First-principles data

Crystal	Symmetry	Method	Result
LaMgIrGe2	I-4m2	r²SCAN	avg. Bader vol. (La) 21.9 Å^3; avg. Bader vol. (Mg) 5.6 Å^3; avg. Bader vol. (Ir) 26.4 Å^3; avg. Bader vol. (Ge) 22.2 Å^3
Au2Sn3	C2/m	r²SCAN	DOS at the Fermi level (SOC included) 0.37 per eV per atom